Calculated properties

Compound & Symmetry & System & Functional & Remark & Result \\
\hline
Hf$_{3}$Zr$_{3}$GaSb$_{2}$ (10$\bar{1}$0) & No. 189 & 19.5 Å thick & GAM & - & N(E) within ~0.2 eV of E$_{F}$ 0.796 states/eV per atom \\
PtAs$_{2}$ (100) with a cubic CdS (100) overlayer & - & - & r²SCAN+rVV10 & - & interface separation energy 0.942 J m⁻²; shortest nearest-neighbour distance across the interface 2.56 Å; interfacial dipole -0.813 eV \\
Mg$_{2}$Pt$_{3}$Pd$_{8}$ (010) & No. 2 & 17.7 Å thick & r2SCAN & - & N(E) within ~0.2 eV of E$_{F}$ 1.181 states/eV per atom \\
ZrTi$_{6}$Pb$_{4}$ & No. 166 & - & r2SCAN & - & number of 4d electrons per zirconium atom in filled states 3.1; barycentre of the filled part of the Zr 4d band referenced to the Fermi energy -1.58 eV; number of 3d electrons per titanium atom in filled states 2.9; barycentre of the filled part of the Ti 3d band referenced to the Fermi energy -1.37 eV; number of 6s electrons per lead atom in filled states 1.5; barycentre of the filled part of the Pb 6s band referenced to the Fermi energy -9.39 eV \\
MgCdVO$_{4}$ & No. 8 & - & PBEsol+SOC & - & total magnetic moment per atom 0.14 μ_B/atom \\
Mg$_{4}$Ag$_{5}$Zn (110) & No. 123 & 4.6 Å thick & PBEsol & - & E$_{surf}$ 0.93 J m⁻² \\
AcCuSeS & No. 14 & - & r2SCAN & - & Cu-site V$_{zz}$ 2.37 ×10²¹ V/m²; η$_{Q}$(Cu) 0.49; magnitude of C$_{Q}$(Cu) 12.6 MHz; highest Cu NQR frequency 6.56 MHz; Ac-site V$_{zz}$ -22.2 ×10²¹ V/m²; η$_{Q}$(Ac) 0.25 \\
In$_{2}$Al$_{2}$PAs$_{3}$ & No. 38 & $\mathrm{Se_{As}}$ center (site 1 of 2), 1 in every 12 substituted & r2SCAN & - & substitution energy 0.56 eV \\
ScCu on H-terminated diamond (110) & - & - & r²SCAN with HSE06 band edges & this method failed its lab check & electron barrier height 4.54 eV; hole barrier height 0.76 eV \\
CaNbPd$_{6}$ & No. 123 & - & r2SCAN & - & magnitude of C$_{Q}$(Nb) 10.1 MHz; highest Nb NQR frequency 1.68 MHz \\
Ba$_{2}$Pd$_{2}$Ag & No. 71 & - & r2SCAN & - & ⟨V$_{Bader}$⟩(Ba) 27.4 Å^3; ⟨V$_{Bader}$⟩(Pd) 26.4 Å^3; ⟨V$_{Bader}$⟩(Ag) 26.7 Å^3 \\
MgB$_{4}$ (magnesium tetraboride) & No. 62 & $\mathrm{H_{i}}$ center & r²SCAN with HSE06 band edges & further charges may be stable & (−/+) CTL above the VBM 0.34 eV; (−/+) CTL below the CBM 0.33 eV \\